Computed values

Within r²SCAN+rVV10, Sn0.61Ga0.22Zn0.17O1.72 glass (remark: a learned potential made the glass) is found to have a density (d) of 6.273 g cm⁻³, an E-modulus of 125.538 GPa, an average cation coordination number of 5.417, an average distance between bonded atoms of 2.032 Å and an energy of formation of -1.776 eV atom⁻¹.
Within r²SCAN+rVV10, orthorhombic Y3TaN4 (space group No. 65) is found to have a r2SCAN+rVV10 work of adhesion Wad with Cu(001) of 2.40 J/m2.
Ca6TiO8 (space group Fm-3m) was studied in r2SCAN, where its net spin moment equals 0.00 μB/atom.
A nitrogen-for-oxygen substitution (N_O) in rhombohedral Bi2ZnZrO6 (space group No. 146) (Wyckoff 9b, (x, y, z) = (0.1, 0.73, 0.28)) was studied in r²SCAN with HSE06 band edges, where its emission FWHM at 300 K for electron capture in charge state 0 equals 0.56 eV.
Within r²SCAN with HSE06 band edges, a sulfur-on-boron antisite (S_B) in orthorhombic CaB4S7 (space group No. 31) (Wyckoff 4b, (x, y, z) = (0.12, 0.67, 0.37)) (remark: further charges may be stable) is found to have a number of unpaired electrons (q = +3) of 0.00, a number of unpaired electrons (q = +2) of 1, a number of unpaired electrons (q = +1) of 0.00, a number of unpaired electrons (q = 0) of 1, a number of unpaired electrons (q = -1) of 0.00 and a number of unpaired electrons (q = -3) of 0.00.
Within r²SCAN with HSE06 band edges, a calcium vacancy (V_Ca) in alpha-CaH2 (in the growth limit that most favours this defect) is found to have a ΔEf(q = +2) with the Fermi energy at the VBM of 0.38 eV, a ΔEf(q = +1) with the Fermi energy at the VBM of 2.77 eV, a ΔEf(q = 0) with the Fermi energy at the VBM of 3.65 eV and a ΔEf(q = -2) with the Fermi energy at the VBM of 8.28 eV.
Within r²SCAN+rVV10, orthorhombic K2S5 (space group No. 19) is found to have a me* (DOS) of 2.2 mₑ, an effective density of states for electrons at T = 300 K of 8.4e+19 per cm³, an E_CB2 − E_CB1 of 0.02 eV, an effective hole mass of 4.1 mₑ, a valence-band density-of-states effective mass of 5.3 mₑ and a valence band effective density of states Nv at 300 K of 3.1e+20 per cm³.
Within r2SCAN, cubic HfPdZn2 (space group No. 216) is found to have a λ_dip (reflectance) of 420 nm and a reflectance at the dip of 37 %.
Within r2SCAN, orthorhombic MnCoAl5 (space group No. 63) is found to have a net spin moment of 0.00 μB/atom.
trigonal CoSbAsO6 (space group No. 163) was studied in r²SCAN+U, where its per-axis rms displacement of Co atoms from equilibrium at 298 K equals 0.073 Å, its per-axis rms displacement of Sb atoms from equilibrium at 298 K equals 0.058 Å, its per-axis rms displacement of As atoms from equilibrium at 298 K equals 0.056 Å and its per-axis rms displacement of O atoms from equilibrium at 298 K equals 0.071 Å.
Within r2SCAN, tetragonal Hf4MnGa (space group No. 124) is found to have a density of states N(E) averaged over approximately EF ± 0.4 eV of 1.103 states/eV per atom.
Within r²SCAN+rVV10, orthorhombic BaY2S4 (space group No. 63) (absolute temperature 300 K) is found to have a median mean free path of heat-carrying phonons of 36 nm, a median group velocity vg of the heat carriers of 2.5 km/s and a median relaxation time of heat-carrying phonons of 12 ps.